| compound | space group | functional | result |
|---|---|---|---|
| triclinic SrYMnS₄ | P1̄, triclinic | r2SCAN | average manganese spin moment with its induced spin polarisation included 3.95 Bohr magnetons |
| Na3Cr2TiTe6 | C2/m | r2SCAN+rVV10 | average chromium spin moment with its induced spin polarisation included 3 Bohr magnetons; average titanium spin moment with its induced spin polarisation included 1 Bohr magnetons |